Simulation summary

DFT-r2SCAN gives PrRu2Ge2 (space group I4/mmm) an imaginary part of the dielectric constant due to interband transitions at 3 eV of 9.4 and an imaginary part of the dielectric constant due to interband transitions at 5 eV of 9.4.

DFT-r2SCAN gives Al₄AgBa₃ (space group Pmmn, no. 59) an imaginary part of the dielectric constant due to interband transitions at 3 eV of 10 and an imaginary part of the dielectric constant due to interband transitions at 5 eV of 4.4.

DFT-r2SCAN predicts that SrPtGaAl2 (space group I4mm) has an imaginary part of the dielectric constant due to interband transitions at 3 eV of 10 and an imaginary part of the dielectric constant due to interband transitions at 5 eV of 5.8.

DFT-r2SCAN predicts that AlCuNiZr (space group P6₃mc, no. 186) has an imaginary part of the dielectric constant due to interband transitions at 3 eV of 16 and an imaginary part of the dielectric constant due to interband transitions at 5 eV of 9.7.